formula & symmetry & theory & electronic heat capacity coefficient γ_el (r2SCAN functional) [mJ/(mol K²)] \\
\hline
Pb2La4I2Cl & P-3m1 & r2SCAN with the coupling to phonons & 8.23 \\
Hf4TiC5 & R-3m & r2SCAN with the coupling to phonons & 3.50 \\
Sc3SbSe2 & C2/c & r2SCAN with the coupling to phonons & 11.00 \\
Hf5NbC6 & C2/m & r2SCAN with the coupling to phonons & 6.16 \\
Hf2TcAl & Fm-3m & r2SCAN with the coupling to phonons & 4.85 \\
Na3BaTa4O12 & Im-3 & r2SCAN with the coupling to phonons & 8.51 \\
Hf3ZrN2 & C2/m & r2SCAN with the coupling to phonons & 16.11 \\
Ti2V3C4 & C2/m & r2SCAN with the coupling to phonons & 11.70 \\